Computed values

1. L10 TiIr: r2SCAN unit cell volume (Z = 1) 29.73 Å³
2. KPrSeS [#160]: r2SCAN+rVV10 unit cell volume (hexagonal axes) 353.0 Å³, number of atoms in the cell 12, volume per atom 29.42 Å³
3. double perovskite La₂MgTiO₆: HSE06 unit cell volume 243.0 Å³, number of atoms in the cell 20
4. MgNi₈ [#139]: MACE-MPA-0 (machine-learned potential) volume of the conventional unit cell (Z = 2) 205.8 Å³
5. SrScF₅ [#15]: r2SCAN+rVV10 unit cell volume 472.6 Å³, number of atoms in the cell 28, volume per atom 16.88 Å³
6. NiSi [Pmmn]: PET-OMat-S (machine-learned potential) unit-cell volume 46.26 Å³, number of atoms in the cell 4
7. LiAgAlGaS₄ [#82]: LAK conventional cell volume 338.0 Å³, number of atoms in the cell 16
8. Ta₆GeSi [#200]: MACE-MPA-0 (machine-learned potential) conventional cell volume 131.4 Å³, number of formula units Z 1
9. InGaSeTe [#160]: PBE+D4 unit cell volume (hexagonal axes) 353.0 Å³, number of formula units Z 3
10. NiGe [#191]: PET-OMat-S (machine-learned potential) unit cell volume 86.13 Å³, number of formula units Z 3
11. Sc₄Te₃ [#166]: PBE+D3(BJ) cell volume (hexagonal axes) 523.9 Å³, number of formula units Z 3
12. orthorhombic Mo₂C: r2SCAN unit cell volume 148.9 Å³, number of formula units Z 4, volume per atom 12.41 Å³
13. InGaAlN₃ [#44]: revPBE cell volume V 127.7 Å³, number of atoms in the cell 12
14. YPt3P [P4mm]: mBEEF unit-cell volume 84.28 Å³, number of formula units Z 1
15. chalcopyrite MgSiAs₂: LDA conventional cell volume 366.4 Å³, number of formula units Z 4
16. CsBi3Se5 [Pnma]: r2SCAN+D3 cell volume (36 atoms) 1167 Å³
17. Ba₂Ag₅Zn₅ [#38]: r2SCAN volume of the unit cell (Z = 2) 515.8 Å³
18. Cd₄ZnSTe₄ [#160]: PET-MAD-S 1.6 (machine-learned potential) unit-cell volume (hexagonal axes) 952.1 Å³, number of atoms in the cell 30
19. AuLaO₂ [#166]: MS2 unit cell volume (hexagonal axes, Z = 3) 229.8 Å³
20. Nb₃WO₈ [#71]: PBEsol unit cell volume (24 atoms) 275.6 Å³
21. Cs₂TeO₃ [#150]: r2SCAN+rVV10 unit cell volume (Z = 2) 307.7 Å³, volume per atom 25.64 Å³
22. Mg₃ZnS₂Te₂ [#25]: HSE06 volume of the conventional unit cell (8 atoms) 214.9 Å³
23. Mg2EuAs2 [P-3m1]: PBEsol cell volume 116.9 Å³, number of atoms in the cell 5, volume per atom 23.39 Å³
24. BaAl₂HfO₆ [#121]: r2SCAN cell volume V 213.5 Å³, number of formula units Z 2, volume per atom 10.67 Å³